Simulation summary

We ran DFT (r2SCAN) on the (1 1 0) surface plane of orthorhombic Mg2ZnS2Se (No. 36) (d_slab = 12.0 Å) and found that its surface electron affinity (EA) is 3.1 eV. When the (0 1 0) surface plane of monoclinic Cu2CdSnTe3S (No. 8) (CdSnTeS-terminated, with Cu beneath, from the bulk band edges) is calculated with hybrid DFT (HSE06), the surface electron affinity (EA) is 4.5 eV. We ran hybrid DFT (HSE06) on the (10-11) surface plane of rhombohedral K2Pb(OH)6 (No. 148) (H-terminated, with O beneath, from the bulk band edges) and found that its surface electron affinity (EA) is 3.1 eV. When the (101) surface of AgCuAl2Te4 (I-4) (ending in Cu over Te, from the bulk band edges) is calculated with r2SCAN+rVV10, the surface electron affinity (EA) is 3.5 eV. We ran hybrid DFT (HSE06) on the (0001) surface plane of rhombohedral TlTmTe2 (No. 166) (terminated by a half layer of Tl, with Te beneath, from the bulk band edges) (remark: 4f levels left out) and found that its surface electron affinity (EA) is 2.3 eV. We ran hybrid DFT (HSE06) on the (3 1 -1) surface plane of monoclinic Sr4SeS3 (No. 12) (Sr4SeS3-terminated, with Sr4SeS3 beneath, from the bulk band edges) and found that its surface electron affinity (EA) is 1.8 eV. We ran r2SCAN+rVV10 on the (3 3 -1) surface plane of monoclinic CdZn2Te3 (No. 9) (CdZn2Te3-terminated, with CdZn2Te3 beneath, from the bulk band edges) and found that its surface electron affinity (EA) is 3.9 eV. When the (0 1 0) surface plane of orthorhombic MnBiSe2Br (No. 62) (d_slab = 8.0 Å) is calculated with hybrid DFT (HSE06) (remark: not the ground state), the surface electron affinity (EA) is 3.7 eV. We ran rVV10 on a nanosheet of monoclinic SiTe2 (No. 14) (2 monolayers) and found that its surface electron affinity (EA) is 4.3 eV. We ran hybrid DFT (HSE06) on the (10-10) surface of TlMnAs3S6 (P31c) (ending in half a plane of S over S, As, Tl, As, S, 2 S, As, S, 2 Mn, S, As, 2 S, S, As, Tl, As, S, 2 S and S, from the bulk band edges) and found that its surface electron affinity (EA) is 3.5 eV. When the (1 1 1) surface plane of monoclinic BaSe2 (No. 15) (Se-terminated, with Ba, Se and Se beneath, from the bulk band edges) is calculated with r2SCAN+rVV10, the surface electron affinity (EA) is 3.7 eV. When the (1 0 0) surface plane of orthorhombic Y2Cu2O5 (No. 33) (terminated by a half layer of O, with Cu, Y, a half layer of O and O beneath, from the bulk band edges) is calculated with DFT (r2SCAN), the surface electron affinity (EA) is 4.2 eV.